Simulation summary

compound & symmetry & theory & result \\
\hline
Cs$_{2}$Mn$_{3}$Se$_{4}$ & Ibam, #72 & r2SCAN+rVV10 & per-axis rms displacement of Cs atoms from equilibrium at 298 K 0.141 Å; per-axis rms displacement of Mn atoms from equilibrium at 298 K 0.117 Å; per-axis rms displacement of Se atoms from equilibrium at 298 K 0.118 Å \\
GaSiAsS & P3m1, #156 & r2SCAN+rVV10 & per-axis rms displacement of Ga atoms from equilibrium at 298 K 0.104 Å; per-axis rms displacement of Si atoms from equilibrium at 298 K 0.099 Å; per-axis rms displacement of As atoms from equilibrium at 298 K 0.100 Å; per-axis rms displacement of S atoms from equilibrium at 298 K 0.103 Å \\